First-principles data

Crystal; Symmetry; Method; Remark; Result
FeF3 (ferric fluoride); Fd-3m; r2SCAN+U+rVV10; -; "unit cell volume 1103 Å³; number of formula units Z 16"
Li4V4Os4Sn3Pb; P-43m; DFT-HSE06; -; unit cell volume (16 atoms) 236.2 Å³
CsRbNbI6; F-43m; DFT-PBEsol; -; unit cell volume (Z = 4) 1437 Å³
AlGa4PAs4; R3m; PET-MAD-S 1.6 (machine-learned potential); -; "unit cell volume (hexagonal axes) 669.1 Å³; number of formula units Z 3"
SrV4Au3O12 (strontium vanadium gold oxide); P-1; PBE+U; -; unit cell volume (20 atoms) 227.6 Å³
Ga3Al intermetallic; I4/mmm; DFT-PBE; -; "unit cell volume 146.3 Å³; number of formula units Z 2"
BaAl2HfO6; R32; DFT-HSE06; -; "unit cell volume (hexagonal axes) 322.4 Å³; number of formula units Z 3"
Ga4As3P; P-43m; DFT-r2SCAN; -; unit cell volume (8 atoms) 176.6 Å³
MgCdSnS3 (magnesium cadmium tin sulfide); P3m1; DFT (LDA); -; "unit cell volume 120.8 Å³; number of formula units Z 1"
RuPd2Ni3Si3; Amm2; DFT-PBEsol; -; unit cell volume (18 atoms) 218.9 Å³
Lu3NbO7 (lutetium niobium oxide); Pnma; MACE-MPA-0 (machine-learned potential); -; "unit cell volume 569.6 Å³; number of formula units Z 4; volume per atom 12.95 Å³"
RbAuSe (rubidium gold selenide); Cmcm; DFT (LDA); -; unit cell volume (Z = 4) 354.8 Å³
La2AgAu intermetallic; R-3m; DFT-r2SCAN; -; unit cell volume (hexagonal axes, 12 atoms) 367.2 Å³
AlPO4 (aluminium orthophosphate); P-42m; DFT-r2SCAN; -; unit cell volume (Z = 1) 70.98 Å³
CdSeO3 (cadmium selenite); P213; DFT-r2SCAN; -; "unit cell volume 279.4 Å³; number of atoms in the cell 20"
Ba2SrNb2O8 (barium strontium niobium oxide); R-3m; DFT-r2SCAN; -; "unit cell volume (hexagonal axes, Z = 3) 662.6 Å³; volume per atom 16.99 Å³"
PdCu2Si (palladium copper silicide); Amm2; PET-OMat-S (machine-learned potential); -; "unit cell volume 104.3 Å³; number of atoms in the cell 8"
Li3PS4 (lithium tetrathiophosphate); I-42m; DFT-PBE; -; "unit cell volume 317.7 Å³; number of atoms in the cell 16"
Mn2FeNi9; P-3m1; MACE-MPA-0 (machine-learned potential); -; unit cell volume (12 atoms) 135.9 Å³
BaInGeH; P3m1; SevenNet-0 (machine-learned potential); -; unit cell volume (4 atoms) 100.4 Å³
BaMoO4; Cmcm; DFT-r2SCAN; -; unit cell volume (24 atoms) 458.6 Å³
Pb5ZnSe3Te3; P3m1; MACE-MPA-0 (machine-learned potential); -; "unit cell volume (12 atoms) 378.0 Å³; volume per atom 31.50 Å³"
RbCeSe2 (rubidium cerium selenide); R-3m; MS1; -; unit cell volume (hexagonal axes, 12 atoms) 407.6 Å³
NaInO2 (sodium indate); R-3m; DFT-PBEsol; -; "unit cell volume (hexagonal axes, Z = 3) 148.9 Å³; volume per atom 12.41 Å³"
CrB-type niobium monoboride; Cmcm; DFT (LDA); -; "unit cell volume (8 atoms) 88.42 Å³; volume per atom 11.05 Å³"
GaNbO4 (gallium orthoniobate); F-43m; SevenNet-0 (machine-learned potential); -; "unit cell volume 623.8 Å³; number of atoms in the cell 24"
F (elemental fluorine); Fmmm; r2SCAN+D3(BJ); -; "unit cell volume 107.5 Å³; number of atoms in the cell 8; volume per atom 13.43 Å³"
Sc3InS6; R3; DFT-HSE06; -; "unit cell volume (hexagonal axes) 641.1 Å³; number of formula units Z 3"
LiAgCl2; R-3m; PBE+D3(BJ); -; unit cell volume (hexagonal axes, 12 atoms) 225.2 Å³
LaWN2 (lanthanum tungsten nitride); P4/mmm; TM; -; "unit cell volume 56.76 Å³; number of formula units Z 1"
high quartz (silicon(IV) oxide); -; DFT-r2SCAN; -; "unit cell volume 123.0 Å³; number of atoms in the cell 9"
C7H6N4Te; P-1; rVV10; doubtful: the cell isn't fully relaxed; unit cell volume (Z = 2) 403.6 Å³